ZrHf3O8 in I-42m, #121, Nb substituting for Hf (Nb_Hf), site 2a at 0 0 0
functional: r2SCAN with HSE06 band edges
zero phonon line (hole capture at charge 0): 4.03 eV
relaxation energy (hole capture at charge 0): 0.99 eV
mean phonon energy (hole capture at charge 0): 66 meV
lower bound on the Huang Rhys factor (hole capture at charge 0): 14.9
classical barrier to nonradiative capture (hole capture at charge 0): 2.34 eV
emission peak if radiative (hole capture at charge 0): 3.04 eV

TiSc4As5 in I4/m, #87
functional: r²SCAN
plasma frequency: 3.14 eV
rms Fermi velocity: 5.17 ×10⁵ m/s
resistivity times mean free path: 26.3 ×10⁻¹⁶ Ω m²
lowest plasma frequency: 3.05 eV
highest plasma frequency: 3.31 eV
resistivity times mean free path along best axis: 24.2 ×10⁻¹⁶ Ω m²

silver selenate in Fddd, #70, CB electrons
functional: r2SCAN+SOC
remark: The undoped crystal's own electrons and holes change the coefficient by 10 μV/K or more up to 10¹⁸ per cm³ at 900 K, and the second set's often at heavier doping and lower temperature too. Those values hang on the gap, and on giving electrons and holes the same relaxation time. r2SCAN usually makes a gap too narrow. HSE06 gives these bands a gap of 2.16 eV
Seebeck coefficient at 900 K (doping 1e+18 per cm³): -433 μV/K
Seebeck coefficient at 900 K (doping 1e+19 per cm³): -310 μV/K
Seebeck coefficient at 900 K (doping 1e+20 per cm³): -136 μV/K

MgRuSn4 in I4/mcm
functional: GGA-PBEsol
shear modulus: 55 GPa
Young's modulus: 135 GPa

BiSnPd in F-43m, #216
functional: r2SCAN+rVV10
electrons per atom (filled shells, Bi 6s): 1.8
band centre from the Fermi level (filled shells, Bi 6s): -10.93 eV
electrons per atom (filled shells, Bi 6p): 3.0
band centre from the Fermi level (filled shells, Bi 6p): -3.42 eV

Ga2Ru4MgSc in P4/mmm, #123
functional: r²SCAN
mean field temperature: 207 K
Curie Weiss temperature: 207 K
magnon bandwidth: 410 meV

MnGeO4 in I41md
functional: r2SCAN+U
formation energy: -1.88 eV per atom

Ti2O3F2 in Cmmm
functional: r²SCAN
calculated least direct gap: 3.07 eV

LaPt2Zn2 in P4/mmm
functional: MACE-MPA-0 (machine-learned potential)
elastic constant C44: 30.50 GPa
Poisson's ratio (Hill average): 0.362
longitudinal speed of sound in a polycrystal: 3.512 km/s
transverse speed of sound in a polycrystal: 1.634 km/s
elastic Debye temperature: 202.1 K

In2Ag in Fm-3m, #225
functional: r²SCAN
interband ε2 (0.5 eV): 24
interband ε2 (0.75 eV): 29
interband ε2 (1 eV): 22
interband ε2 (1.25 eV): 27
interband ε2 (1.5 eV): 40
interband ε2 (2 eV): 20

RhPt in R-3m, (10-11) surface
functional: r²SCAN
work function: 5.17 eV

TiFeBi2O6 in P1, #1, at 300 K
functional: r2SCAN+U
lattice thermal conductivity: 2.2 W/(m K)
isotopically pure lattice thermal conductivity: 2.2 W/(m K)
lattice thermal conductivity in 100 nm grains: 1.8 W/(m K)
lattice thermal diffusivity: 0.83 mm²/s
isochoric heat capacity: 2.64 MJ/(m³ K)
heat capacity weighted anharmonic linewidth percent of frequency: 5.9